Simulation summary

When tetragonal Ag6GeO4(SO4) (I41/amd, no. 141) is calculated with HSE06+SOC, the conduction-band effective mass along the lightest axis is 0.49 m₀, the electron effective mass along the heaviest direction is 0.69 m₀, the m*_DOS (electrons) is 0.60 m₀, the CB effective density of states at 300 K is 1.2e+19 cm^-3, the effective mass of a hole (m*h) is 1.3 m₀ and the minimum hole effective mass over all directions is 1.1 m₀.